formula & symmetry & case & method & frequency at 50% cumulative lattice thermal conductivity for 100 nm grains [cm-1] & frequency at 90% cumulative lattice thermal conductivity for 100 nm grains [cm-1] \\
\hline
HfSeS & P3m1 & at 300 K & r2SCAN+rVV10 & 72 & 118 \\
phenakite-type Li2O4Se & - & at T = 300 K & DFT (r2SCAN) & 54 & 160 \\
BiIMnSe2 & C2/m, monoclinic & at T = 300 K & r2SCAN+rVV10 & 40 & 120 \\
GaO & P41212, tetragonal & at T = 600 K & DFT (r2SCAN) & 64 & 219 \\
Ag3Ca2O6Ta & C2/m, monoclinic & at T = 600 K & DFT (r2SCAN) & 100 & 242 \\
Rb2CuVS4 & Fddd & at 600 K & r2SCAN+rVV10 & 44 & 153 \\
NiO12P4Zn & C2/c, monoclinic & at T = 300 K & r2SCAN+U & 64 & 239 \\
Bi3Ga5O12 & Ia-3d, cubic & at T = 300 K & DFT (r2SCAN) & 60 & 265 \\